Computed values

Within r2SCAN, anti-K2NiF4-type Ca4P2O is found to have a thermal expansion at 300 K (a) of 11.4 ppm/K, a thermal expansion at 300 K (b) of 11.4 ppm/K and a thermal expansion at 300 K (c) of 24.0 ppm/K.
BiScCa (space group I4/mmm) was studied in r²SCAN+rVV10, where its mean Bader charge (Ca) equals 1.35 e, its mean Bader charge (Sc) equals 0.75 e and its mean Bader charge (Bi) equals -2.09 e.
Antimony at the silicon position (12-fold site) in C49 TiSi2 (site fraction 1/36) was studied in HSE06, where its density of states within about 0.4 eV of the Fermi level equals 0.231 states/eV per atom.
V4TiCoO12 (space group C2) was studied in r²SCAN+U, where its effective density of valence states at 300 K equals 5e+20 per cm³, its distance to the next valence band of its spin equals 0.00 eV and its distance to the valence top of the other spin equals 1.13 eV.
Au5Ta6C4(0001) surface (space group P63/mmc) was studied in r2SCAN (remark: on (0001), next to Au), where its barrier to splitting adsorbed H2O in r2SCAN equals 1.63 eV, its barrier to splitting gaseous H2O in r2SCAN equals 1.30 eV, its energy of H2O's fragments side by side in r2SCAN equals 0.90 eV and its transition-state energy for splitting H2O in r2SCAN equals 1.30 eV.
CsScSe2O6 (space group Pnma) was studied in LAK, where its energy of formation equals -1.9 eV per atom.
Within r²SCAN+U shifted to the HSE06 gap, TaCe2NaO6 (space group P21/c) is found to have an onset of direct absorption at 1 per μm of 3.85 eV, a calculated onset above band gap of 0.32 eV, an onset of direct absorption at 10 per μm of 6.69 eV, a direct absorption at 589 nm of 0.00 per μm and an efficiency of an ideal solar cell 0.5 μm thick by direct absorption of 0.4 %.
Within OFR2, Ga2GeS(110) surface (space group I-42d) (slab thickness = 7.9 Å) is found to have a surface ionization energy of 4.9 eV.